Computed values

r²SCAN gives orthorhombic GeS2 [Fdd2] a unit cell volume (72 atoms) of 1935 Å³.